Calculated properties

GaO in C2/m, No. 12
functional: a learned potential, on a structure that the potential relaxed and DFT didn't
MLIP-relaxed volume (no DFT relaxation): 13.62 Å^3/atom
formation energy from a machine-learning potential on its own relaxed structure without DFT relaxation: -1.686 eV per atom
MLIP energy above competing phases (MLIP-relaxed structure, no DFT relaxation): 221 meV per atom

TaSiB in Cmcm, No. 63
functional: a learned potential, on a structure that the potential relaxed and DFT didn't
MLIP-relaxed volume (no DFT relaxation): 11.58 Å^3/atom
formation energy from a machine-learning potential on its own relaxed structure without DFT relaxation: -0.522 eV per atom
MLIP energy above competing phases (MLIP-relaxed structure, no DFT relaxation): 77 meV per atom

AuScTe3 in Cm
functional: a learned potential, on a structure that the potential relaxed and DFT didn't
MLIP-relaxed volume (no DFT relaxation): 27.49 Å^3/atom
formation energy from a machine-learning potential on its own relaxed structure without DFT relaxation: -0.566 eV per atom
MLIP energy above competing phases (MLIP-relaxed structure, no DFT relaxation): 158 meV per atom